Calculated properties

| Formula | Space group | Method | Phonon-limited temperature coefficient of resistivity α (300 K) [% per K] |
|---|---|---|---|
| W<sub>3</sub>Ge<sub>4</sub> | I4/mmm | Ziman's formula (on r2SCAN's electron-phonon coupling, with PBEsol's spin-orbit correction) | 0.369 |